ZrFePt4 (#216) | GAM (remark: another spin order may be lower) | net moment per formula unit 3.10 μB
CuNi6O12 (#2) | r²SCAN | net moment per formula unit 0.00 μB
L21 Co2TiSi | OFR2 | net moment per formula unit 2.0 μB
PbIrF6 (#148) | HLE17 (remark: another spin order may be lower) | net moment per formula unit 1.00 μB
D022 tantalum trialuminide (#139) | r²SCAN | net moment per formula unit 0.00 μB
Na2Mn(SO4)F2 (P-1) | r²SCAN | net moment per formula unit 0.00 μB
Hf10Ta6C15 (#229) | r²SCAN | net moment per formula unit 0.00 μB
Fe2ReIn (#63) | r²SCAN (remark: the magnetic order is undecided) | net moment per formula unit 5.49 μB
CaAl2Te2S2 (#166) | r²SCAN | net moment per formula unit 0.00 μB
RbOH (Cmc21) | r2SCAN+D3 | net moment per formula unit 0.00 μB
La17TmBi6O36 (#1) | r2SCANh (remark: 4f moments left out) | net moment per formula unit 0.00 μB
Rb2HfBr6 (#186) | r2SCAN+rVV10 | net moment per formula unit 0.00 μB
CsMn2Bi2 (I4/mmm) | BLYP (remark: not the ground state) | net moment per formula unit 8.03 μB
PbCaVO4 (#107) | PBE+U (remark: another spin order may be lower) | net moment per formula unit 1.01 μB
HfGe7Si4Se24 (#1) | r2SCAN+rVV10 | net moment per formula unit 0.00 μB
TiRh7 (Fm-3m) | r²SCAN | net moment per formula unit 0.00 μB
AlCrS3 (#156) | r2SCAN+rVV10 (remark: the magnetic order is undecided) | net moment per formula unit 3.0 μB
zinc-blende InP (F-43m) | r²SCAN | net moment per formula unit 0.00 μB
ThRh2In2 (Cmc21) | r²SCAN | net moment per formula unit 0.00 μB
Cs2FeGeTe4 (#121) | DFT-LDA (remark: another spin order may be lower) | net moment per formula unit 4.0 μB
LiBa3Sc2InAs2O5 (I-4m2) | r²SCAN | net moment per formula unit 0.00 μB
InRe3Se4Br2 (C2/m) | r2SCAN+rVV10 | net moment per formula unit 0.00 μB
mercuric selenide (#15) | GGA-PBEsol | net moment per formula unit 0.00 μB
antifluorite Rb2S (Fm-3m) | HSEsol | net moment per formula unit 0.00 μB
La2MnVO6 (#123) | rSCAN (remark: another spin order may be lower) | net moment per formula unit 6.0 μB
Ir2O3F (#38) | r²SCAN | net moment per formula unit 0.00 μB
Sc5Ga2O2 (Imma) | r²SCAN | net moment per formula unit 0.00 μB
HfZrTa2O9 (#6) | HSE | net moment per formula unit 0.00 μB
AgAl2AsS2 (Cmc21) | r²SCAN | net moment per formula unit 0.00 μB
Zr6ZnBi2 (#189) | r²SCAN | net moment per formula unit 0.00 μB
magnesium antimonide (#12) | r²SCAN | net moment per formula unit 0.00 μB
Ba2NiThO6 (#225) | r²SCAN | net moment per formula unit 0.00 μB